## Ta2NbO7F [Cmmm], electrons
HSE06 + SOC results
peak thermoelectric power factor per relaxation time at 300 K for a thermopower magnitude of 100 μV/K or more: 11 ×10¹⁰ W/(m K² s)

## MgO2 [Pa-3], holes
HSE06 + SOC results
maximum S²σ/τ at 300 K: 24 ×10¹⁰ W/(m K² s)
maximum S²σ/τ at 600 K: 45 ×10¹⁰ W/(m K² s)
maximum S²σ/τ at 900 K: 56 ×10¹⁰ W/(m K² s)

## TaZn2LaBa2O8 [P4/mmm], holes
r²SCAN + SOC results
remark: The undoped crystal's own electrons and holes change the coefficient by 10 μV/K or more up to 10¹⁸ per cm³ at 300 K, up to 10¹⁹ at 600 K and up to 10²⁰ at 900 K, and the second set's often at heavier doping and lower temperature too. Those values, of which some even have their sign reversed, hang on the gap, and on giving electrons and holes the same relaxation time. r2SCAN usually makes a gap too narrow. HSE06 gives these bands a gap of 1.27 eV
maximum S²σ/τ at 300 K: 7.6 ×10¹⁰ W/(m K² s)
maximum S²σ/τ at 600 K: 18 ×10¹⁰ W/(m K² s)
maximum S²σ/τ at 900 K: 27 ×10¹⁰ W/(m K² s)

## GaHg2CuSe4 [I-42m], holes
r²SCAN + SOC results
remark: The undoped crystal's own electrons and holes change the coefficient by 10 μV/K or more up to 10¹⁹ per cm³ at 300 K, up to 10²⁰ at 600 K and up to 10²⁰ at 900 K, and the second set's often at heavier doping and lower temperature too. Those values, of which some even have their sign reversed, hang on the gap, and on giving electrons and holes the same relaxation time. r2SCAN can close a real gap
peak thermoelectric power factor per relaxation time at 300 K for a thermopower magnitude of 100 μV/K or more: 10 ×10¹⁰ W/(m K² s)